BaMo2As2 (space group I4/mmm) / r2SCAN meta-GGA / volumetric mass density: 7.15 g/cm³ / cohesive energy: 4.43 eV/atom / density of states at the Fermi energy: 0.57 per eV per atom
rorisite (CaClF) (space group P4/nmm, No. 129) / r2SCAN+rVV10 / E_f: -3.6 eV/atom
LiMg6GaO8 (space group P4/mmm, No. 123) / HSE06 hybrid DFT / calculated electronic band gap: 4.5 eV
Zr4BSe3 (space group P6_3/mmc, No. 194) / r2SCAN meta-GGA / E_f: -1.4 eV/atom